Calculated properties

CuAl5 (P4/mmm) by r2SCAN (remark: metallic, and in good metals electrons carry most of the heat) → electron thermal conductivity k_e at 300 K (WF law) 170 W m⁻¹ K⁻¹, Pugh's ratio B/G 2.47, longitudinal sound velocity 6.57 km s⁻¹, shear-wave speed c_s 3.37 km s⁻¹, mean sound velocity v_m 3.77 km s⁻¹, Debye temperature θ_D 455 K, minimum lattice thermal conductivity κ_min 1.2 W m⁻¹ K⁻¹
Ru3Nb2Ca (P4/mmm, #123) by r2SCAN (remark: metallic, and in good metals electrons carry most of the heat) → electron thermal conductivity k_e at 300 K (WF law) 22 W m⁻¹ K⁻¹, Pugh's ratio B/G 1.90, longitudinal sound velocity 5.34 km s⁻¹, shear-wave speed c_s 2.97 km s⁻¹, mean sound velocity v_m 3.31 km s⁻¹, Debye temperature θ_D 381 K, minimum lattice thermal conductivity κ_min 0.94 W m⁻¹ K⁻¹
Heusler InCu2Dy by r2SCAN (remark: metallic, and in good metals electrons carry most of the heat) → electron thermal conductivity k_e at 300 K (WF law) 44 W m⁻¹ K⁻¹, Pugh's ratio B/G 2.16, longitudinal sound velocity 4.07 km s⁻¹, shear-wave speed c_s 2.18 km s⁻¹, mean sound velocity v_m 2.43 km s⁻¹, Debye temperature θ_D 278 K, minimum lattice thermal conductivity κ_min 0.69 W m⁻¹ K⁻¹
Cu3Al (I4/mmm) by r2SCAN (remark: metallic, and in good metals electrons carry most of the heat) → electron thermal conductivity k_e at 300 K (WF law) 160 W m⁻¹ K⁻¹, Pugh's ratio B/G 3.59, longitudinal sound velocity 5.26 km s⁻¹, shear-wave speed c_s 2.37 km s⁻¹, mean sound velocity v_m 2.67 km s⁻¹, Debye temperature θ_D 347 K, minimum lattice thermal conductivity κ_min 1.1 W m⁻¹ K⁻¹